DFT (r2SCAN) run on Bi4Ir2O11 (P-1) finished: electron occupation of the 2p subshell per oxygen atom = 4.9, barycentre of the filled part of the O 2p band referenced to the valence band edge Ev = -4.15 eV
r2SCAN+rVV10 with HSE06 band edges run on Pm-3m RuAl(110) on P3121 GeO2(10-11) (remark: this method failed a lab check: a barrier's change between two metals on one substrate) finished: φBn = 0.99 eV, φBp = 4.44 eV
DFT (r2SCAN) run on tetragonal Sc2V2Ge2C (I4/mmm) finished: electron occupation of the 3d subshell per scandium atom = 1.8, occupied Sc 3d band center relative to the Fermi level = -2.29 eV, electron occupation of the 3d subshell per vanadium atom = 3.9, occupied V 3d band center relative to the Fermi level = -2.34 eV, electron occupation of the 4s subshell per germanium atom = 1.4, occupied Ge 4s band center relative to the Fermi level = -9.07 eV
r2SCAN+rVV10 run on monoclinic MnFeSe4 (P2/m) finished: work function W of the 2D sheet = 5.27 eV, net moment μ_net of the free-standing layer = 3.02 μB per formula unit, vertical distance between the top and bottom atoms of a layer = 2.82 angstrom, single-layer strain on separation from the parent crystal = -1.7 %, d_interlayer (bulk) = 5.58 angstrom, closest atomic contact between neighboring layers = 3.49 angstrom
CHGNet 0.3.0 (machine-learned potential) run on trigonal LaNiO6I (P312) (remark: without LO-TO splitting) finished: highest-frequency Γ mode without LO–TO splitting = 641 cm^-1
r2SCAN with HSE06 band edges run on triclinic Sr2Sc2(B2O5)(BO3)2 (P-1), Vac_O defect, Wyck. 2i, x/a = 0.04, y/b = 0.24, z/c = 0.56 finished: ZPL (h⁺ capture at q = 0) = 3.49 eV, relaxation energy for hole capture in charge state 0 = 1.57 eV, mean phonon energy ħω for hole capture at q = 0 = 88 meV, lower bound on the HR factor for hole capture at charge 0 = 17.7, classical NMP hole-capture barrier (initial charge state 0) = 0.59 eV, peak emission energy Eem for hole capture at charge 0 (if radiative) = 1.92 eV
DFT (r2SCAN) run on tetragonal Ca7Ti8SnO24 (I-4m2) finished: ion-clamped dielectric constant (r²SCAN) = 5.95
DFT (r2SCAN) run on Cd4ZnS5 (R3m), at 300 K finished: lattice thermal conductivity = 7.3 W m-1 K-1, lattice thermal conductivity without isotope scattering = 7.5 W m-1 K-1, lattice thermal conductivity at a crystallite size of 100 nm = 3.7 W m-1 K-1, phonon thermal diffusivity = 4.6 mm²/s, CV/V = 1.58 MJ/(m³ K), anharmonic linewidth/frequency (heat-capacity-weighted, %) = 1.6
rev-vdW-DF2 run on tetragonal CSe2 (P4_2/mnm), pressurized to 1.5 GPa finished: me* = 0.68 m₀
DFT (r2SCAN) run on orthorhombic Ag3Au3Al2 (Pmmm) (remark: elastically unstable) finished: 11 component of the elastic stiffness tensor in Voigt notation = 198 GPa, 12 component of the elastic stiffness tensor in Voigt notation = 61.4 GPa, 13 component of the elastic stiffness tensor in Voigt notation = 129 GPa, 22 component of the elastic stiffness tensor in Voigt notation = 192 GPa, 23 component of the elastic stiffness tensor in Voigt notation = 123 GPa, 33 component of the elastic stiffness tensor in Voigt notation = 132 GPa
r2SCAN+rVV10 run on monoclinic Au2InSnBi (C2/m) finished: volume-normalised absorption cross-section of a small spherical particle in water over 400–700 nm = 12 μm²/μm³, volume-normalised absorption cross-section of a small spherical particle in water over 700–1350 nm = 3.0 μm²/μm³
DFT (r2SCAN) run on NbAuZnGa (Pmmm) (remark: metallic, and in good metals electrons carry most of the heat) finished: Pugh's ratio B/G = 2.32, longitudinal wave velocity = 4.66 km/s, transverse sound velocity = 2.44 km/s, mean acoustic wave velocity = 2.73 km/s, Debye temperature θD = 322 K, lower limit of lattice thermal conductivity = 0.84 W m-1 K-1
DFT (r2SCAN) run on triclinic Pd3AuGa (P-1) finished: volume = 15 A^3/atom
DFT (r2SCAN) run on rhombohedral ordered Ba0.5Sr0.5SeO4 (R-3) finished: ΔHf = -1.8 eV atom⁻¹
DFT (r2SCAN) run on trigonal Zr9C2N4 (P-3c1) finished: average Bader charge of Zr = 1.36 e, average Bader charge of C = -2.24 e, average Bader charge of N = -1.95 e
r2SCAN shifted to the HSE06 gap run on triclinic ZnTiO3 (P-1) finished: n(589 nm) at 34° from c = 1.86, 589 nm refractive index along an indicatrix axis inclined at 39° to a = 1.91, 589 nm refractive index along an indicatrix axis inclined at 52° to b = 2.03